DFT results

Compound  Symmetry  System  Theory  Remark  Result
Zn5FeSc6(0 0 1) surface  Immm  13.7 Å film  DFT-r2SCAN  -  near-Fermi-level density of states (DOS, window half-width ≈ 0.2 eV) 0.741 states/eV per atom
Ta5Nb3  P4/mmm  -  DFT-r2SCAN  -  near-Fermi-level density of states (DOS, window half-width ≈ 0.2 eV) 1.342 states/eV per atom
Sr6AsN  C2/m  -1% uniaxial strain along [100]  TASK  -  near-Fermi-level density of states (DOS, window half-width ≈ 0.2 eV) 0.686 states/eV per atom
Zr2InScN4  Cmmm  -  rMS-RPBEl  -  near-Fermi-level density of states (DOS, window half-width ≈ 0.2 eV) 0.236 states/eV per atom
HfTi2  P-62m  -  DFT-PBEsol  -  near-Fermi-level density of states (DOS, window half-width ≈ 0.2 eV) 0.928 states/eV per atom
Ag3Co2Ti3  P-62m  on the lattice of Ti3Co2Cu3  r2SCAN+rVV10  -  near-Fermi-level density of states (DOS, window half-width ≈ 0.2 eV) 0.562 states/eV per atom
CrPd8  I4/mmm  -  DFT-r2SCAN  not the ground state  near-Fermi-level density of states (DOS, window half-width ≈ 0.2 eV) 1.468 states/eV per atom; electron spin polarization in an energy window around EF 45.70 %; modulus of rigidity (Hill average) 47.65 GPa; E_VRH 131.1 GPa; stiffness matrix element C11 258.1 GPa; stiffness matrix element C12 115.8 GPa
NbTiGe  P-62m  -  LDA (VWN)  -  near-Fermi-level density of states (DOS, window half-width ≈ 0.2 eV) 0.769 states/eV per atom
GaPtTa  P6_3/mmc  -  DFT-r2SCAN  -  near-Fermi-level density of states (DOS, window half-width ≈ 0.2 eV) 0.645 states/eV per atom
CoRhCaP2  I-4m2  at 12 GPa  DFT-PBEsol  -  near-Fermi-level density of states (DOS, window half-width ≈ 0.2 eV) 0.620 states/eV per atom; maximum spin magnetic moment on a single atom 0.000 μB
AlPtCa(1 0 0) surface  Pnma  3.5 Å film  DFT-PBEsol  doubtful  near-Fermi-level density of states (DOS, window half-width ≈ 0.2 eV) 0.621 states/eV per atom
ZrTe  P-6m2  +1.5% uniaxial strain along [11-20], other dimensions held  WC  -  near-Fermi-level density of states (DOS, window half-width ≈ 0.2 eV) 0.175 states/eV per atom; average Fermi velocity 2.525 10⁵ m/s; elastic strain energy 2.202 meV per atom; uniaxial normal stress (compression negative) 1.982 GPa